Calculated properties

Crystal & Space group & System & Method & Remark & Result \\
\hline
BaCaZr$_2$O$_6$ & Imm2, #44 & - & DFT (r2SCAN) & has imaginary modes & electronic permittivity 4.39; refractive index 2.09; birefringence 0.002; reflectance below the gap 0.125; electronic polarisability 17.7 Å³ per formula unit; highest polar longitudinal frequency 787 cm-1 \\
bilayer NiS2 & - & - & r2SCAN+rVV10 & - & normal stiffness 62.2 GPa/nm; shear stiffness 73.4 GPa/nm; gap between the layers' outermost nuclei 2.31 Å \\
CH$_2$ClI & Pna2$_1$, #33 & - & PBEsol+D3(BJ) & - & hole mass (harmonic mean over directions) 2.979 m_e \\
Ag2Ga2SeTe3 & C2 & - & DFT-PBEsol & - & bulk modulus 52 GPa \\
amorphous Si75Zr25 oxynitride with 40% N & - & - & r2SCAN+rVV10 & a learned potential made the glass; this method failed its lab check; its conductivities tend to be low & Allen-Feldman thermal conductivity at 300 K 0.893 W/(m K); thermal diffusivity at 300 K 0.443 mm²/s \\
Zr$_6$AlSi & P$\bar{6}$m2, #187 & - & DFT (r2SCAN) & - & density of states within about 0.2 eV of the Fermi level 0.594 states/eV per atom \\
interstitial Na at the SiO$_2$/Si(110) interface, graded model & - & 0.8 × 10¹⁴ atoms per square centimeter & DFT (r2SCAN) & includes band bending; an idealized interface; this method failed its lab check & potential step from the dopant (rise of SiO2's bands against Si's) -1.17 eV \\
Ti$_2$SnSi$_3$ & Pmmn, #59 & - & DFT (r2SCAN) & - & volume 16.1 Å³ per atom \\